Computed values

According to HSE06, HfSiCSn in P3m1 has a unit cell volume (Z = 1) of 74.85 Å³ and a volume per atom of 18.71 Å³.
According to r2SCAN, Ti5CuIn4 in P4/mmm, tetragonal has a cell volume (Z = 1) of 181.2 Å³.
At the r2SCAN level, ThTi2O6 in C2/m shows a unit-cell volume (18 atoms) of 232.0 Å³ and a volume per atom of 12.89 Å³.
At the PBEsol level, RhCoNiAl3 in P4mm, tetragonal shows a unit cell volume of 72.50 Å³, a number of atoms in the cell of 6 and a volume per atom of 12.08 Å³.
At the WC level, MgHgS2 in P3m1, trigonal shows a unit cell volume of 195.3 Å³ and a number of formula units Z of 2.
At the r2SCAN level, cubic perovskite cesium zinc trifluoride shows a unit cell volume of 74.98 Å³ and a number of formula units Z of 1.
According to MACE-MPA-0 (machine-learned potential), Ti2W2C3 in C2/m, monoclinic has a unit cell volume of 159.8 Å³ and a number of formula units Z of 2.
According to r2SCAN, MgAu5As in P4/mmm, tetragonal has a volume of the conventional unit cell of 130.1 Å³, a number of atoms in the cell of 7 and a volume per atom of 18.58 Å³.
According to r2SCAN+SOC, SrLa2Se3 in P-3m1, trigonal has a unit-cell volume (6 atoms) of 175.2 Å³ and a volume per atom of 29.20 Å³.
At the r2SCAN level, Sc2MgCu2Au2Al in P-4m2, tetragonal shows a unit cell volume (8 atoms) of 133.3 Å³.
According to PBE, SnSi in Imm2, orthorhombic has a volume of the conventional unit cell (16 atoms) of 443.4 Å³.
According to rev-vdW-DF2, Re4Se3Te5 in Pm has a unit cell volume of 288.3 Å³ and a number of formula units Z of 1.
At the r2SCAN+rVV10 level, AuScO in P-1, triclinic shows a unit cell volume of 1049 Å³ and a number of formula units Z of 24.
According to PBE0, YCu in Pm-3m has a unit cell volume of 42.48 Å³ and a number of atoms in the cell of 2.
At the PET-OMAD-S (machine-learned potential) level, Ge5Si3 in P3m1, trigonal shows a volume of the conventional unit cell of 172.7 Å³ and a number of atoms in the cell of 8.
According to PET-MAD-S 1.6 (machine-learned potential), WSiC2 in Pm, monoclinic has a volume of the unit cell of 231.1 Å³ and a number of atoms in the cell of 20.